With DFT-r2SCAN, we obtain for Na6OSI2 [Fm-3m] a volume of the conventional unit cell (40 atoms) of 971.8 Å³. With HSE06+D3(BJ), we obtain for Ta4TeSe7 [P3m1] a volume of the conventional unit cell of 249.3 Å³ and a number of formula units Z of 1.